According to r²SCAN, MgRh$_{2}$Y (P4/mmm) has a first-neighbor distance r(Mg–Rh) of 2.83 Å and a first-neighbor distance r(Y–Rh) of 2.83 Å.

At the r²SCAN level, Ba$_{4}$CuPt$_{3}$ (Pmm2) shows a first-neighbor distance r(Pt–Cu) of 2.61 Å, a nearest-neighbour spacing d(Pt–Pt) of 2.96 Å, a first-neighbor distance r(Ba–Cu) of 3.18 Å and a first-neighbor distance r(Ba–Pt) of 3.20 Å.

According to r2SCAN+rVV10, AgErP$_{2}$Se$_{6}$ (P$\bar{3}$1c) has a first-neighbor distance r(P–Se) of 2.19 Å, a first-neighbor distance r(Er–Se) of 2.83 Å and a first-neighbor distance r(Ag–Se) of 2.90 Å.

According to r²SCAN, Mg14MnY (P-6m2) has a first-neighbor distance r(Mg–Mn) of 3.06 Å, a nearest-neighbour spacing d(Mg–Mg) of 3.09 Å and a first-neighbor distance r(Y–Mg) of 3.22 Å.

According to r2SCAN+rVV10, CaCl$_{3}$Rb (I4/mcm) has a first-neighbor distance r(Ca–Cl) of 2.69 Å and a first-neighbor distance r(Rb–Cl) of 3.34 Å.

At the r²SCAN level, AlY$_{4}$Zn (P4/mmm) shows a first-neighbor distance r(Y–Zn) of 3.09 Å and a first-neighbor distance r(Y–Al) of 3.14 Å.

At the r2SCAN+rVV10 level, BiCs$_{3}$Se$_{6}$Tm$_{2}$ (C2/m) shows a first-neighbor distance r(Tm–Se) of 2.85 Å, a first-neighbor distance r(Bi–Se) of 2.95 Å and a first-neighbor distance r(Cs–Se) of 3.51 Å.

At the r²SCAN level, InLaOSe$_{2}$ (Aem2) shows a first-neighbor distance r(La–O) of 2.40 Å and a first-neighbor distance r(In–Se) of 2.51 Å.